First-principles data

| Formula | Space group | Theory | Result |
|---|---|---|---|
| Heusler Co2FeSn | - | PET-OMat-S (machine-learned potential) | unit-cell volume (Z = 4) 214.7 Å³ |
| InGaAl2N4 | P-4m2 | r2SCAN | unit cell volume 94.66 Å³; number of formula units Z 1; volume per atom 11.83 Å³ |
| MnP2O6 | C2 | r²SCAN+rVV10 | unit cell volume (18 atoms) 238.1 Å³; volume per atom 13.23 Å³ |
| RuAsTe | P21/c | r2SCAN | unit cell volume (Z = 4) 239.0 Å³ |
| K2AlF6 | P-3m1 | r²SCAN+D3(BJ)-ATM | unit-cell volume 121.3 Å³; number of atoms in the cell 9 |
| CsPd4Bi5 | P-6m2 | r²SCAN+rVV10 | unit-cell volume 267.9 Å³; number of formula units Z 1 |
| MnICl | P21/m | r²SCAN+U+rVV10 | unit-cell volume (6 atoms) 177.4 Å³ |
| Ca2MnWN4 | Pmn21 | r2SCAN | cell volume 244.3 Å³; number of formula units Z 2 |
| Fe4CoPdNi2 | Amm2 | EAM (force field) | unit cell volume (Z = 2) 191.3 Å³ |
| Ba2AuSi | R3m | LDA | unit cell volume (hexagonal axes) 419.8 Å³; number of atoms in the cell 12 |
| Be4B | P4/nmm | optB86b-vdW | unit cell volume (Z = 2) 78.40 Å³ |
| Ti5In2Sb | I4/mmm | r²SCAN+rVV10 | unit-cell volume 289.9 Å³; number of formula units Z 2 |
| B2 SiOs | - | rev-vdW-DF2 | volume of the unit cell (2 atoms) 25.82 Å³ |
| Ni7Sn2GeAs2 | I4/mmm | r2SCAN | volume of the conventional unit cell (24 atoms) 362.2 Å³ |
| NaLiPb2 | R-3m | r²SCAN+rVV10 | volume of the unit cell (hexagonal axes) 308.4 Å³; number of formula units Z 3 |
| MgYNi2Ga2 | P-3m1 | PBEsol | conventional cell volume 97.44 Å³; number of atoms in the cell 6 |